Within r2SCAN+rVV10, Rb2RuCl5F (I4mm) is found to have an energy above the convex hull of 12 meV/atom, a cohesive energy per atom of 3.50 eV atom⁻¹ and a mass per unit volume of 3.39 g/cm³.
Within DFT (r2SCAN), NaCdVO4 (Cmcm) is found to have an energy above the convex hull of 63 meV/atom, a cohesive energy per atom of 4.73 eV atom⁻¹ and a mass per unit volume of 4.37 g/cm³.